Simulation summary

Fe5Te4 (iron telluride) [No. 99] (double counting: fixed, bands: r2scan, kelvin: 600) was studied in r2SCAN+DMFT at 600 K with a fixed double counting, paramagnetic, with an assumed rate for phonons, where its DMFT-calculated specific electrical resistance at 600 K equals 340 micro-ohm cm and its paramagnetic DMFT Seebeck coefficient at 600 K equals -16 μV K⁻¹.
LiMnScTi3O8 [No. 160] (double counting: following, bands: pbesol, kelvin: 600) was studied in PBEsol+DMFT at 600 K, paramagnetic, with an assumed rate for phonons (remark: with mostly assumed scattering), where its DMFT-calculated specific electrical resistance at 600 K equals 311 micro-ohm cm and its DMFT Seebeck coefficient at 600 K equals -20 μV K⁻¹.